Calculated properties

Compound; Space group; System; Functional; Remark; Surface energy σ [J m⁻²]
(010)-oriented γ-V₂CoO₆ surface; -; O (out of 3 O) termination above 2 O (out of 3 O) and V; r2SCAN+U; -; 0.51
(101̄10)-oriented CaBa₄S₅ surface; R3̄m, No. 166; CaBa4S5 termination above CaBa4S5; r2SCAN+rVV10; -; 0.47
(112)-oriented Cd₁₄Mg₂TeS₁₅ surface; P4/mmm, No. 123; -; DFT (r2SCAN); -; 0.63
(110)-oriented CuRb₂Cl₂Br₂ surface; Cmce, No. 64; 9.8-Å-thick slab; LDA+U; doubtful: it includes the strain energy of another functional's geometry; 0.24
(112)-oriented Al₃Au₄MgSr₂ surface; P4̄m2, No. 115; Al termination above Au; DFT (r2SCAN); -; 0.83
(311)-oriented Pd₂H₃ surface; Fdd2, No. 43; -; DFT (r2SCAN); perhaps lowered by a distortion; 0.43
HfFeIrGa; F-43m; (110) surface, 8.7 Å film; PET-OMat-S (machine-learned potential); -; 1.87
(113)-oriented Mg₄BaSi₃ surface; P4/mmm, No. 123; -; DFT (r2SCAN); -; 0.87
(001)-oriented Sn₂Mn₃ surface; Pnma, No. 62; Sn termination above Mn; DFT (r2SCAN); -; 0.95
(0001)-oriented Hf₃O surface; R3̄c, No. 167; -; DFT (r2SCAN); -; 2.02
(0001)-oriented Zr₂CI₂ surface; P3̄m1, No. 164; -; r2SCAN+rVV10; -; 0.17
(110)-oriented InPtZr surface; F4̄3m, No. 216; 6.7-Å-thick slab; PET-OMat-S (machine-learned potential); -; 1.30
(101̄1)-oriented BiSrSbO₆ surface; P312, No. 149; -; DFT (r2SCAN); -; 0.88
(101̄2)-oriented GaTa₄C₃ surface; P6₃/mmc, No. 194; -; DFT (r2SCAN); -; 2.39
HfZrAl5Si; Imm2; (112) surface; DFT (r2SCAN); -; 1.44
(010)-oriented CdHoCsTe₃ surface; Cmcm, No. 63; -; r2SCAN+rVV10; -; 0.29
(213̄0)-oriented Sc₂O₂S surface; P6₃/mmc, No. 194; -; r2SCAN+rVV10; -; 1.35
(100)-oriented Al₃Ru₄Mo surface; I4/mmm, No. 139; 6.4-Å-thick slab; MACE-MPA-0 (machine-learned potential); -; 2.41
(111̄)-oriented monoclinic PrSc₃B₄O₁₂ surface; -; 3 O termination above ScO; DFT (r2SCAN); -; 0.92
TaNi4Ga; C2/m; (100) surface, 8.5 Å film; DFT (PBEsol); -; 2.05
(210)-oriented gamma′-Fe₄N surface; Pm3̄m, No. 221; -; DFT (r2SCAN); -; 2.03
(013)-oriented Ti₃HfN₂ surface; Amm2, No. 38; -; DFT (r2SCAN); -; 2.38
(011̄3)-oriented AlFe₈Ta₂Ti surface; P3m1, No. 156; -; DFT (r2SCAN); -; 2.60
(210)-oriented SnIn₄Te₇ surface; Pmn2₁, No. 31; -; r2SCAN+rVV10; -; 0.35
(110)-oriented ThCeBa₂O₆ surface; P2₁/c, No. 14; -; DFT (r2SCAN); perhaps lowered by a distortion; 0.89
(401̄)-oriented Sb₂TeSe₂ surface; C2/m, No. 12; -; r2SCAN+rVV10; perhaps lowered by a distortion; 0.29
(331)-oriented BiAuSr₂ surface; Fm3̄m, No. 225; -; DFT (r2SCAN); -; 0.54
Ca2Pt3O8; R-3m; (0001) surface, ending in Ca over 3 O; DFT (r2SCAN); -; 0.95
(110)-oriented monoclinic NaSbS₂ surface; C2/c, No. 15; Na termination above S; DFT (r2SCAN); -; 0.23
SrRhPdP2; I-4m2; (100) surface, 6.2 Å film; DFT (PBEsol); -; 1.01
cubic Sr2Si; Fm-3m; (110) surface, ending in half a plane of Sr2Si over Sr2Si; DFT (r2SCAN); -; 0.59
(001)-oriented Mo₅Cu₄O₁₇ surface; P1̄, No. 2; Cu termination above O, half a layer of O and O; DFT (r2SCAN); -; 0.40